Computed values

According to rVV10, PtSnTe4 (P-3m1) has a cell volume of 176.6 Å³ and a number of formula units Z of 1. At the DFT-r2SCAN level, AuLa2As2O (C2/m) shows a cell volume of 538.8 Å³, a number of formula units Z of 4 and a volume per atom of 22.45 Å³.